Calculated properties

| Compound | Space group | Method | Result |
|---|---|---|---|
| Ti6Nb5Pt | Immm | r²SCAN | interband imaginary permittivity ε″ at 0.5 eV 136; interband imaginary permittivity ε″ at 0.75 eV 69; interband imaginary permittivity ε″ at 1 eV 40; interband imaginary permittivity ε″ at 1.25 eV 30; interband imaginary permittivity ε″ at 1.5 eV 28; interband imaginary permittivity ε″ at 2 eV 22 |
| Mg7Au2In | I4/mmm | r²SCAN | interband imaginary permittivity ε″ at 3 eV 7.9; interband imaginary permittivity ε″ at 5 eV 1.8 |
| YPtSi | Pnma | r²SCAN | interband imaginary permittivity ε″ at 3 eV 11; interband imaginary permittivity ε″ at 5 eV 9.4 |
| SrPtAuBi2 | P21/m | r2SCAN+rVV10 | interband imaginary permittivity ε″ at 0.5 eV 84; interband imaginary permittivity ε″ at 0.75 eV 45; interband imaginary permittivity ε″ at 1 eV 25; interband imaginary permittivity ε″ at 1.25 eV 18; interband imaginary permittivity ε″ at 1.5 eV 14; interband imaginary permittivity ε″ at 2 eV 17 |
| TbAl4 | Imma | r²SCAN | interband imaginary permittivity ε″ at 0.5 eV 82; interband imaginary permittivity ε″ at 0.75 eV 62; interband imaginary permittivity ε″ at 1 eV 50; interband imaginary permittivity ε″ at 1.25 eV 44; interband imaginary permittivity ε″ at 1.5 eV 41; interband imaginary permittivity ε″ at 2 eV 37 |
| Ca2MgAsN | P4/mmm | r²SCAN | interband imaginary permittivity ε″ at 0.5 eV 2.5; interband imaginary permittivity ε″ at 0.75 eV 2.4; interband imaginary permittivity ε″ at 1 eV 2.3; interband imaginary permittivity ε″ at 1.25 eV 2.2; interband imaginary permittivity ε″ at 1.5 eV 2.2; interband imaginary permittivity ε″ at 2 eV 2.4 |
| CaLa3O4Se3 | Amm2 | r²SCAN | interband imaginary permittivity ε″ at 0.5 eV 0.40; interband imaginary permittivity ε″ at 0.75 eV 0.43; interband imaginary permittivity ε″ at 1 eV 9.8; interband imaginary permittivity ε″ at 1.25 eV 10; interband imaginary permittivity ε″ at 1.5 eV 5.6; interband imaginary permittivity ε″ at 2 eV 1.1 |
| Y3Rh9Ga3Si2 | P-62m | r²SCAN | interband imaginary permittivity ε″ at 3 eV 12; interband imaginary permittivity ε″ at 5 eV 9.4 |